crystal, method, total energy change from the initial state [eV]
"Si: the Si(001) surface with 2 B, 1 Si and 3 H added, structure 320d71", PBEsol, -0.28